Simulation summary

| Compound | Symmetry | Case | Theory | Result |
|---|---|---|---|---|
| AlBO4Sn | Pnma, orthorhombic | calculated at 600 K | r²SCAN | cubic forces at classical thermal displacements percent of harmonic 17; four phonon percent of heat carrying phonons scattering 8; tunnelling percent of conductivity 18 |
| Cu4O5Pt | P2/m, monoclinic | calculated at 300 K | r²SCAN | cubic forces at classical thermal displacements percent of harmonic 16; four phonon percent of heat carrying phonons scattering 8 |
| CaNiO8Pt3 | R-3m, rhombohedral | calculated at 300 K | r²SCAN+U | cubic forces at classical thermal displacements percent of harmonic 13; four phonon percent of heat carrying phonons scattering 5; tunnelling percent of conductivity 1 |
| AgH3C5O3S | P-1, triclinic | calculated at 300 K | r²SCAN | cubic forces at classical thermal displacements percent of harmonic 13 |
| Ca2O4Ru | Pbca, orthorhombic | calculated at 600 K | r²SCAN | cubic forces at classical thermal displacements percent of harmonic 24; four phonon percent of heat carrying phonons scattering 9; tunnelling percent of conductivity 20 |
| Cu2MgSSe3Si | Cm, monoclinic | calculated at 600 K | r²SCAN | cubic forces at classical thermal displacements percent of harmonic 29; four phonon percent of heat carrying phonons scattering 23; tunnelling percent of conductivity 8 |
| GaSe2 | P-1, triclinic | calculated at 600 K | r²SCAN+rVV10 | cubic forces at classical thermal displacements percent of harmonic 27; four phonon percent of heat carrying phonons scattering 24; tunnelling percent of conductivity 5 |
| Ca3F3N | Pm-3m, cubic | calculated at 600 K | r²SCAN | cubic forces at classical thermal displacements percent of harmonic 22; four phonon percent of heat carrying phonons scattering 23; tunnelling percent of conductivity 9 |